Q: What does DFT-PBEsol give for Ag2SrBaAs2 (P-3m1) (remark: doubtful: it relaxed to a cell whose proportions differ from the given one's by over 8%)?
A: The unit-cell volume is 151.9 Å³ and the number of formula units Z is 1.

Q: What does DFT (LDA) give for alpha-Al?
A: The unit-cell volume (4 atoms) is 62.95 Å³.

Q: What does r²SCAN+rVV10 give for MgCuAgSiTe4 (Pc)?
A: The unit-cell volume (16 atoms) is 464.0 Å³.

Task: estimate the DFT-r2SCAN result for Ga2Fe2RhCo3 (Fmmm).
Answer: unit-cell volume (Z = 4) 387.9 Å³

Task: estimate the DFT-r2SCAN result for GaIr5Nb4 (Pmmm).
Answer: unit-cell volume (Z = 1) 155.5 Å³

Task: estimate the r²SCAN+rVV10 result for InGa2P3 (Cmc21).
Answer: unit-cell volume 521.5 Å³ and number of atoms in the cell 24

Q: What does r²SCAN+U give for CrAlLi2O4 (P2/m)?
A: The unit-cell volume (8 atoms) is 67.04 Å³.

Task: estimate the DFT-r2SCAN result for PtMg2 (Pnma).
Answer: unit-cell volume 209.0 Å³, number of atoms in the cell 12 and volume per atom 17.42 Å³